With r²SCAN+D4, we obtain for δ-Sb$_{2}$Te a D$_{calc}$ of 6.41 g/cc, an energy above the convex hull of competing phases of 7 meV atom⁻¹ and a N(E$_{F}$) of 0.05 per eV per atom. With r2SCAN meta-GGA, we obtain for BC8 Sn a D$_{calc}$ of 6.12 g/cc, an energy above the convex hull of competing phases of 99 meV atom⁻¹, an energy of cohesion of 3.16 eV atom⁻¹ and a N(E$_{F}$) of 0.18 per eV per atom. In the lab, Sn (I41/amd) shows a cohesive energy of 3.12 eV per atom (sublimation energy). In the lab, Sn (β, white, I41/amd) shows a density of 7298 kg/m³ (298 K). With r²SCAN+D4, we obtain for LuBiTe$_{3}$ [R3m, No. 160] a D$_{calc}$ of 7.49 g/cc and an energy above the convex hull of competing phases of 23 meV atom⁻¹. Calculations on Cs$_{2}$SrTa$_{2}$O$_{7}$ [I4/mmm, No. 139] with r2SCAN meta-GGA yield a D$_{calc}$ of 7.05 g/cc, an energy above the convex hull of competing phases of -20 meV atom⁻¹ and an energy of cohesion of 6.21 eV atom⁻¹. Calculations on Pd$_{2}$AgCd$_{3}$ [P4/mmm, No. 123] with r2SCAN meta-GGA yield a D$_{calc}$ of 10.37 g/cc, an energy above the convex hull of competing phases of 3 meV atom⁻¹, an energy of cohesion of 2.70 eV atom⁻¹ and a N(E$_{F}$) of 0.33 per eV per atom. Calculations on Sc$_{3}$Re$_{2}$Ga$_{3}$ [P6$_{3}$/mcm, No. 193] with DFT (PBE) yield a D$_{calc}$ of 8.52 g/cc, an energy above the convex hull of competing phases of 98 meV atom⁻¹, an energy of cohesion of 4.90 eV atom⁻¹ and a N(E$_{F}$) of 0.58 per eV per atom. With r²SCAN+U, we obtain for V3O7 [P21/m] a D$_{calc}$ of 2.88 g/cc. Measurements on V3O7 (C2/c) find a density of 3.61 g/cm³. Calculations on CaIrAs [P2$_{1}$3, No. 198] with r2SCAN meta-GGA yield a D$_{calc}$ of 7.86 g/cc, an energy above the convex hull of competing phases of 34 meV atom⁻¹, an energy of cohesion of 4.88 eV atom⁻¹ and a N(E$_{F}$) of 0.20 per eV per atom. With r2SCAN meta-GGA, we obtain for ZnSiSb$_{2}$ [I$\bar{4}$2d, No. 122] a D$_{calc}$ of 5.10 g/cc, an energy above the convex hull of competing phases of 45 meV atom⁻¹ and an energy of cohesion of 2.84 eV atom⁻¹. Calculations on Ti4Ni5Sb4 [P-43m] with r2SCAN meta-GGA yield a D$_{calc}$ of 7.62 g/cc, an energy of cohesion of 4.49 eV atom⁻¹ and a N(E$_{F}$) of 0.75 per eV per atom. Calculations on CaGdAlO$_{4}$ [I4mm, No. 107] with DFT (PBE) yield a D$_{calc}$ of 5.87 g/cc, an energy above the convex hull of competing phases of 28 meV atom⁻¹ and an energy of cohesion of 6.23 eV atom⁻¹. With DFT-LDA, we obtain for CuTh$_{2}$Te$_{6}$ [Pm, No. 6] a D$_{calc}$ of 8.08 g/cc and a N(E$_{F}$) of 0.12 per eV per atom. Calculations on EuNi4Cu [P63/mmc] with r2SCAN meta-GGA yield a D$_{calc}$ of 8.97 g/cc, an energy above the convex hull of competing phases of 7 meV atom⁻¹, an energy of cohesion of 4.23 eV atom⁻¹ and a N(E$_{F}$) of 1.21 per eV per atom. With DFT (PBE), we obtain for CsCu$_{2}$NbSe$_{4}$ [Ama2, No. 40] a D$_{calc}$ of 4.73 g/cc, an energy above the convex hull of competing phases of -16 meV atom⁻¹ and an energy of cohesion of 3.94 eV atom⁻¹. With r²SCAN+rVV10, we obtain for HgP2 [Pna21] a D$_{calc}$ of 6.39 g/cc, an energy above the convex hull of competing phases of 3 meV atom⁻¹ and an energy of cohesion of 2.61 eV atom⁻¹. With r²SCAN+rVV10, we obtain for PbLu2O2 [I4/mmm] a D$_{calc}$ of 10.28 g/cc, an energy above the convex hull of competing phases of -21 meV atom⁻¹, an energy of cohesion of 6.37 eV atom⁻¹ and a N(E$_{F}$) of 0.21 per eV per atom. Calculations on NiRhZnGa [I-4m2] with r2SCAN meta-GGA yield a D$_{calc}$ of 9.74 g/cc, an energy of cohesion of 4.09 eV atom⁻¹ and a N(E$_{F}$) of 0.28 per eV per atom. Calculations on YBeSi [I41md] with r2SCAN meta-GGA yield a D$_{calc}$ of 3.98 g/cc, an energy of cohesion of 4.88 eV atom⁻¹ and a N(E$_{F}$) of 0.39 per eV per atom. Calculations on Tl$_{4}$Ni$_{7}$(PO$_{4}$)$_{6}$ [Cm, No. 8] with r²SCAN+U yield a D$_{calc}$ of 5.96 g/cc and an energy above the convex hull of competing phases of 5 meV atom⁻¹. Calculations on CsAcBr$_{4}$ [P4/nbm, No. 125] with DFT (PBE) yield a D$_{calc}$ of 4.74 g/cc, an energy above the convex hull of competing phases of 82 meV atom⁻¹ and an energy of cohesion of 3.60 eV atom⁻¹. Calculations on RbLuS2 [R-3m] with r²SCAN+rVV10 yield a D$_{calc}$ of 5.24 g/cc, an energy above the convex hull of competing phases of -209 meV atom⁻¹ and an energy of cohesion of 5.02 eV atom⁻¹. Calculations on Mg3Ru4Sb3 [I4/mmm] with r2SCAN meta-GGA yield a D$_{calc}$ of 7.82 g/cc, an energy above the convex hull of competing phases of 28 meV atom⁻¹, an energy of cohesion of 4.10 eV atom⁻¹ and a N(E$_{F}$) of 0.47 per eV per atom. With r2SCAN meta-GGA, we obtain for K$_{2}$RuO$_{3}$ [Cmcm, No. 63] a D$_{calc}$ of 3.80 g/cc and an energy of cohesion of 4.12 eV atom⁻¹. With r²SCAN+rVV10, we obtain for Cs$_{3}$Cr$_{2}$H$_{3}$F$_{6}$ [P3m1, No. 156] a D$_{calc}$ of 4.29 g/cc, an energy above the convex hull of competing phases of 67 meV atom⁻¹ and an energy of cohesion of 3.78 eV atom⁻¹.